{"formula": "MnNi5 intermetallic", "sg": "Cmmm, No. 65", "xc": "vdW-DF-cx", "magnetic moment [μB per formula unit]": 5.81}
{"formula": "kesterite Ag2CdSnSe4", "xc": "r2SCAN+rVV10", "magnetic moment [μB per formula unit]": 0.00}
{"formula": "cesium chromium fluoride CsCr2F11", "sg": "I222, No. 23", "xc": "r2SCAN+U", "magnetic moment [μB per formula unit]": 0.00}
{"formula": "NiAs-type CrSb", "sg": "P63/mmc, No. 194", "xc": "GGA-PBE", "magnetic moment [μB per formula unit]": 0.00}
{"formula": "ReSi2O6", "sg": "P-31m", "xc": "r²SCAN", "magnetic moment [μB per formula unit]": 0.00}
{"formula": "LiBO2", "sg": "Pbcm, No. 57", "xc": "r²SCAN", "magnetic moment [μB per formula unit]": 0.00}
{"formula": "sodium ruthenium oxide NaRuO3", "sg": "P21/m, No. 11", "xc": "HSE06", "remark": "another spin order may be lower", "magnetic moment [μB per formula unit]": 1.0}
{"formula": "Hf6C5As2", "sg": "R-3m, No. 166", "xc": "r2SCAN+rVV10", "magnetic moment [μB per formula unit]": 0.00}